Computed values

According to r2SCAN, Zr$_3$HfGe$_4$ [Cm] has a unit cell volume of 297.6 Å³ and a number of atoms in the cell of 16.
According to PBE, Ho3Mn2Te3Se4 [P63] has a volume of the conventional unit cell (Z = 2) of 624.5 Å³ and a volume per atom of 26.02 Å³.
At the r2SCAN level, TaMn$_2$Si [Fm$\bar{3}$m] shows a cell volume of 198.1 Å³ and a number of formula units Z of 4.
At the r2SCAN level, Al$_2$PdBaO$_5$ [C2] shows a cell volume (144 atoms) of 2094 Å³.
According to PET-MAD-S 1.6 (machine-learned potential), Tl$_3$NSeS$_2$ [Cm] (remark: doubtful: it relaxed to a cell whose proportions differ from the given one's by over 8%) has a cell volume (14 atoms) of 346.5 Å³ and a volume per atom of 24.75 Å³.
According to PET-OMat-S (machine-learned potential), La$_2$BeSb$_2$S [P$\bar{6}$m2] has a unit-cell volume (6 atoms) of 209.1 Å³.
At the r2SCAN level, CuNi$_4$La [P$\bar{6}$m2] shows a unit cell volume (Z = 1) of 85.26 Å³.
According to SevenNet-l3i5 (machine-learned potential), Pt$_6$CoFe$_5$ [Immm] has a volume of the conventional unit cell (24 atoms) of 333.1 Å³.
At the HSE06 level, InRbO$_2$ [R3m] shows a unit-cell volume (hexagonal axes) of 187.4 Å³ and a number of atoms in the cell of 12.
According to r2SCAN+rVV10, CdHgGeSe$_4$ [I$\bar{4}$] has a volume of the conventional unit cell (14 atoms) of 370.0 Å³ and a volume per atom of 26.43 Å³.
According to PBE+D3(BJ), Al2NP [P-6m2] has a cell volume V of 63.81 Å³ and a number of atoms in the cell of 4.
At the PBEsol level, delta-WN [P$\bar{6}$m2] shows a cell volume V of 20.13 Å³ and a number of formula units Z of 1.